At the r2SCAN level, Sc8CO3N3 in R-3m shows an electron population outside the atomic regions per formula unit of 0.62.
At the r2SCAN level, Y5SnGe2 in I4/mcm shows an electron population outside the atomic regions per formula unit of 0.30.
At the r2SCAN+rVV10 level, Ba3Te2 in R-3m shows an electron population outside the atomic regions per formula unit of 0.23.
At the r2SCAN level, ScHf5 in P-62m shows an electron population outside the atomic regions per formula unit of 0.05.
According to r2SCAN+rVV10, Ba3Sr2As3 in P6_3/mcm has an electron population outside the atomic regions per formula unit of 0.30.
At the r2SCAN level, SrLa2MgRh in P4/mmm shows an electron population outside the atomic regions per formula unit of 0.04.
According to r2SCAN, Hf3Cu4 in I4/mmm has an electron population outside the atomic regions per formula unit of 0.30.